{"formula": "Li3MnAl3O7", "sg": "P21", "xc": "r2SCAN+U", "spin-spiral stabilization energy relative to the most stable collinear configuration [meV per magnetic atom]": 0.0, "spin-spiral turn angle between the closest neighbors that turn, measured from collinear alignment [°]": 0.00, "spin-spiral rotation angle per unit length [° per nm]": 0}
{"formula": "GaV2O6", "sg": "Cm", "xc": "r2SCAN+U", "spin-spiral stabilization energy relative to the most stable collinear configuration [meV per magnetic atom]": 0.0, "proportion of the spin-twist energy penalty cancelled by competing interactions [%]": 0.00, "spin-spiral turn angle between the closest neighbors that turn, measured from collinear alignment [°]": 0.00, "spin-spiral rotation angle per unit length [° per nm]": 0}
{"formula": "Nb3VSe8", "sg": "R3m", "xc": "r2SCAN+rVV10", "spin-spiral stabilization energy relative to the most stable collinear configuration [meV per magnetic atom]": 0.0, "spin-spiral rotation angle per unit length [° per nm]": 0, "spin-spiral turn angle between the closest neighbors that turn, measured from collinear alignment [°]": 0.00}
{"formula": "rock salt chromium(III) nitride", "xc": "DFT-r2SCAN", "spin-spiral stabilization energy relative to the most stable collinear configuration [meV per magnetic atom]": 0.0, "spin-spiral turn angle between the closest neighbors that turn, measured from collinear alignment [°]": 0.00, "spin-spiral rotation angle per unit length [° per nm]": 0}